DFT results

## MgTaNbO6 (P21212)
r2SCAN results
phonon entropy S_ph(50 K): 7.2 J/(mol K)
phonon entropy S_ph(100 K): 31.5 J/(mol K)
phonon entropy S_ph(200 K): 96.3 J/(mol K)
phonon entropy S_ph(298 K): 154.8 J/(mol K)
phonon entropy S_ph(600 K): 286.2 J/(mol K)
phonon entropy S_ph(1000 K): 394.2 J/(mol K)